Computed values

- Rb$_{6}$HgS$_{4}$ (P6$_{3}$mc), Br substituting for S (Br$_\text{S}$) (8-fold site), 1 in every 16 substituted: HSE06 calculated widest band gap in the vicinity of the Fermi level 2.167 eV, max. atomic spin moment m$_{s}$ 0.026 μ_B